First-principles data

Compound & Symmetry & Method & Result \\
\hline
Sr5La7Cu12O36 & C2 & DFT (r2SCAN) & unit-cell volume 1352 Å³; number of formula units Z 2; volume per atom 11.27 Å³ \\
MnSnO3 & R-3c & r2SCAN+U & cell volume (hexagonal axes, 30 atoms) 354.6 Å³; volume per atom 11.82 Å³ \\
SrC2 & C2/m & DFT (r2SCAN) & volume of the unit cell (12 atoms) 232.2 Å³; volume per atom 19.35 Å³ \\
GaN$_2$NiZr$_4$ & P$\bar{6}$m2 & MACE-MPA-0 (machine-learned potential) & conventional cell volume (Z = 1) 123.9 Å³ \\
SSe$_3$Sn$_2$ & P3m1 & PBE+D3(BJ) & cell volume 148.7 Å³; number of formula units Z 1 \\
S$_4$Sn$_2$WZr & P$\bar{6}$m2 & rev-vdW-DF2 & cell volume V (Z = 1) 176.7 Å³ \\
LiNbO$_3$ & P4/mbm & DFT (PBE) & cell volume 115.3 Å³; number of atoms in the cell 10; volume per atom 11.53 Å³ \\
ZrTiIr4Cu2 & P4/mmm & DFT (PBEsol) & volume of the conventional unit cell (16 atoms) 226.6 Å³; volume per atom 14.16 Å³ \\
GeNaSb & P3m1 & DFT (r2SCAN) & cell volume V (Z = 1) 83.21 Å³ \\
In$_2$SSe$_2$ & R3m & rVV10 & cell volume (hexagonal axes) 378.7 Å³; number of formula units Z 3 \\
AsLiMgPt & F$\bar{4}$3m & hybrid DFT (HSE06) & volume of the unit cell 242.3 Å³; number of atoms in the cell 16; volume per atom 15.15 Å³ \\
Au$_3$PdZn$_6$ & P2$_1$/m & DFT (r2SCAN) & cell volume V 300.6 Å³; number of formula units Z 2 \\
Ga4Al3SbAs6 & R3m & GFN1-xTB (tight binding) & cell volume (hexagonal axes) 992.3 Å³; number of formula units Z 3; volume per atom 23.63 Å³ \\
Nb$_2$Se$_5$ & I4/mmm & AM05 & cell volume 553.1 Å³; number of atoms in the cell 14 \\
hausmannite (Mn$_3$O$_4$) & - & r2SCAN+U & unit cell volume 316.7 Å³; number of formula units Z 4 \\
Ag$_2$B & Immm & DFT (PBEsol) & cell volume V (6 atoms) 84.88 Å³ \\
BaCu3Ga2 & C2/m & DFT (r2SCAN) & unit cell volume 480.7 Å³; number of atoms in the cell 24 \\
TiTaCo5Pt & Pmm2 & hybrid DFT (HSE06) & unit cell volume (8 atoms) 95.53 Å³; volume per atom 11.94 Å³ \\
Al$_2$CoLi & Fm$\bar{3}$m & DFT (r2SCAN) & cell volume V (Z = 4) 196.3 Å³ \\
Ce15B8N25 & R-3c & r2SCAN+D3 & unit cell volume (hexagonal axes, 288 atoms) 3620 Å³; volume per atom 12.57 Å³ \\
In2SeCl4 & I4/mmm & hybrid DFT (HSE06) & unit cell volume (Z = 2) 456.3 Å³; volume per atom 32.59 Å³ \\
Ge$_3$Nb$_5$Ti & R3 & DFT (r2SCAN) & conventional cell volume (hexagonal axes, 27 atoms) 490.8 Å³ \\
zinc-blende CdTe & F-43m & DFT (LDA) & volume of the conventional unit cell (8 atoms) 265.0 Å³ \\
Co$_2$O$_2$(SO$_4$)·2H$_2$O & I$\bar{4}$ & r2SCAN+rVV10 & cell volume V (Z = 4) 535.2 Å³; volume per atom 8.920 Å³ \\